According to r2SCAN meta-GGA, HfZr5Pd6 (space group C2/m) has a Hf-5d N(EF) per eV per Hf atom of 0.66, a Zr-4d N(EF) per eV per Zr atom of 0.96 and a Pd-4d N(EF) per eV per Pd atom of 0.20.

At the r2SCAN meta-GGA level, Y4MgZn3 (space group Pmmm, #47) shows an Y-4d N(EF) per eV per Y atom of 1.48 and a Zn-3d N(EF) per eV per Zn atom of 0.022.

At the r2SCAN+rVV10 level, Ta2Te2Se (space group C2/m, #12) shows a Ta-5d N(EF) per eV per Ta atom of 0.63, a Te-5s N(EF) per eV per Te atom of 0.008, a Te-5p N(EF) per eV per Te atom of 0.26 and a Se-4p N(EF) per eV per Se atom of 0.16.

At the r2SCAN meta-GGA level, Sc3Ir2Ga (space group P4/mmm) shows a Sc-3d N(EF) per eV per Sc atom of 0.27, an Ir-5d N(EF) per eV per Ir atom of 0.52, a Ga-4s N(EF) per eV per Ga atom of 0.045 and a Ga-4p N(EF) per eV per Ga atom of 0.19.

According to r2SCAN meta-GGA, Zr4Ru5Al (space group P4/mmm, #123) has a Zr-4d N(EF) per eV per Zr atom of 0.19, a Ru-4d N(EF) per eV per Ru atom of 0.18 and an Al-3p N(EF) per eV per Al atom of 0.15.

At the r2SCAN meta-GGA level, Na2Mn2TaSe6 (space group C2/m) shows a Mn-3d N(EF) per eV per Mn atom of 0.20, a Ta-5d N(EF) per eV per Ta atom of 0.14 and a Se-4p N(EF) per eV per Se atom of 0.17.

At the r2SCAN meta-GGA level, Hf2Ta3Ir (space group P63/mmc, #194) shows a Hf-5d N(EF) per eV per Hf atom of 0.44, a Ta-5d N(EF) per eV per Ta atom of 0.52 and an Ir-5d N(EF) per eV per Ir atom of 0.45.

At the r2SCAN meta-GGA level, MgCoZn12 (space group C2/m, #12) shows a Co-3d N(EF) per eV per Co atom of 0.75 and a Zn-3d N(EF) per eV per Zn atom of 0.006.

At the r2SCAN meta-GGA level, Ni3Ga (space group P63/mmc, #194) shows a Ni-3d N(EF) per eV per Ni atom of 0.80, a Ga-4s N(EF) per eV per Ga atom of 0.035 and a Ga-4p N(EF) per eV per Ga atom of 0.16.

At the r2SCAN meta-GGA level, VAgAu4 (space group Pmmm) shows a V-3d N(EF) per eV per V atom of 1.27, an Ag-4d N(EF) per eV per Ag atom of 0.057 and an Au-5d N(EF) per eV per Au atom of 0.091.

According to r2SCAN meta-GGA, EuAl2Ge2 (space group P-3m1, #164) has a Eu-5d N(EF) per eV per Eu atom of 0.18, a Eu-4f N(EF) per eV per Eu atom of 0.72, an Al-3p N(EF) per eV per Al atom of 0.057, a Ge-4s N(EF) per eV per Ge atom of 0.013 and a Ge-4p N(EF) per eV per Ge atom of 0.093.

At the r2SCAN meta-GGA level, ScHfAg (space group C2/m, #12) shows a Sc-3d N(EF) per eV per Sc atom of 0.75, a Hf-5d N(EF) per eV per Hf atom of 0.71 and an Ag-4d N(EF) per eV per Ag atom of 0.033.

At the r2SCAN meta-GGA level, Ca2Pd3In (space group R-3m, #166) shows a Ca-3d N(EF) per eV per Ca atom of 0.25, a Pd-4d N(EF) per eV per Pd atom of 0.20, an In-5s N(EF) per eV per In atom of 0.054 and an In-5p N(EF) per eV per In atom of 0.85.

At the r2SCAN meta-GGA level, Sr2CoCuSn4 (space group Amm2) shows a Sr-4d N(EF) per eV per Sr atom of 0.37, a Co-3d N(EF) per eV per Co atom of 0.63, a Cu-3d N(EF) per eV per Cu atom of 0.14, a Sn-5s N(EF) per eV per Sn atom of 0.042 and a Sn-5p N(EF) per eV per Sn atom of 0.34.

At the r2SCAN meta-GGA level, Mg5Pt6Ag (space group Immm, #71) shows a Pt-5d N(EF) per eV per Pt atom of 0.21 and an Ag-4d N(EF) per eV per Ag atom of 0.063.

At the r2SCAN meta-GGA level, Ba2IrO6 (space group P63mc, #186) shows a Ba-5d N(EF) per eV per Ba atom of 0.075, an Ir-5d N(EF) per eV per Ir atom of 1.14 and an O-2p N(EF) per eV per O atom of 0.33.

According to r2SCAN+rVV10, Ba3Sb2F (space group Cmcm, #63) has a Ba-5d N(EF) per eV per Ba atom of 0.11, a Sb-5s N(EF) per eV per Sb atom of 0.008, a Sb-5p N(EF) per eV per Sb atom of 0.61 and a F-2p N(EF) per eV per F atom of 0.006.

According to r2SCAN meta-GGA, CaLa5Mg6 (space group Cmmm, #65) has a Ca-3d N(EF) per eV per Ca atom of 0.72, a La-5d N(EF) per eV per La atom of 1.57 and a La-4f N(EF) per eV per La atom of 0.14.

At the r2SCAN meta-GGA level, Mg4Au2In5 (space group P2/m, #10) shows an Au-5d N(EF) per eV per Au atom of 0.046, an In-5s N(EF) per eV per In atom of 0.096 and an In-5p N(EF) per eV per In atom of 0.39.

At the r2SCAN meta-GGA level, Sr2GaGe (space group P21/m) shows a Sr-4d N(EF) per eV per Sr atom of 0.45, a Ga-4s N(EF) per eV per Ga atom of 0.010, a Ga-4p N(EF) per eV per Ga atom of 0.77, a Ge-4s N(EF) per eV per Ge atom of 0.006 and a Ge-4p N(EF) per eV per Ge atom of 0.27.

At the r2SCAN meta-GGA level, CaCo2SiC (space group Cmcm, #63) shows a Ca-3d N(EF) per eV per Ca atom of 0.23, a Co-3d N(EF) per eV per Co atom of 0.65, a Si-3p N(EF) per eV per Si atom of 0.20 and a C-2p N(EF) per eV per C atom of 0.27.

According to r2SCAN meta-GGA, BaPdZn2 (space group R3m, #160) has a Ba-5d N(EF) per eV per Ba atom of 0.84, a Pd-4d N(EF) per eV per Pd atom of 0.17 and a Zn-3d N(EF) per eV per Zn atom of 0.008.

According to r2SCAN meta-GGA, Mg2Hg (space group Pnma) has a Hg-5d N(EF) per eV per Hg atom of 0.011.

According to r2SCAN meta-GGA, Mg6Ag5Sn (space group Immm) has an Ag-4d N(EF) per eV per Ag atom of 0.024, a Sn-5s N(EF) per eV per Sn atom of 0.058 and a Sn-5p N(EF) per eV per Sn atom of 0.37.